DFT results

Q: What does r2SCAN meta-GGA give for MnHfF₆ [Fm-3m]?
A: The maximum spin polarization of the current over all directions is 0.0 %, the maximum altermagnetic splitting ΔE_max is 0.00 eV and the mean altermagnetic spin-splitting energy ⟨ΔE⟩ is 0.000 eV.

Q: What does r2SCAN meta-GGA give for CuCrO(PO₄) [C2/c]?
A: The maximum spin polarization of the current over all directions is 0.0 %, the maximum altermagnetic splitting ΔE_max is 0.00 eV, the mean altermagnetic spin-splitting energy ⟨ΔE⟩ is 0.000 eV and the energy by which the lowest altermagnetic ordering is favored over its best non-AM competitor is -5.0 meV per magnetic atom.

Task: estimate the r²SCAN+U+rVV10 result for LiTi₂Cl₆ [C2].
Answer: maximum spin polarization of the current over all directions 0.0 %, maximum altermagnetic splitting ΔE_max 0.00 eV, mean altermagnetic spin-splitting energy ⟨ΔE⟩ 0.000 eV and energy by which the lowest altermagnetic ordering is favored over its best non-AM competitor -0.9 meV per magnetic atom

Task: estimate the r²SCAN+rVV10 result for cesium hexafluororhenate(IV) [P-3m1].
Answer: maximum spin polarization of the current over all directions 0.0 %, maximum altermagnetic splitting ΔE_max 0.00 eV and mean altermagnetic spin-splitting energy ⟨ΔE⟩ 0.000 eV